| Crystal | Symmetry | Functional | Result |
|---|---|---|---|
| LiBaPO4 | P31c, no. 159 | r2SCAN | elastic stiffness constant C11 92.4 GPa; elastic stiffness constant C12 70.3 GPa; elastic stiffness constant C13 46.4 GPa; elastic stiffness constant C33 156 GPa; elastic stiffness constant C44 40.6 GPa; elastic stiffness constant C15 -12.5 GPa |
| Hf4CuGeN2 | P-6m2, no. 187 | r2SCAN | heat of formation -1.06 eV atom⁻¹ |
| cinnabar HgTe | - | r²SCAN+rVV10 with HSE06 band edges | p-type Fermi-level pinning energy relative to the valence band maximum -0.04 eV; n-type Fermi-level limit below the conduction band edge 0.09 eV |
| In32O47S | C2, no. 5 | r²SCANh | heat of formation -1.79 eV atom⁻¹ |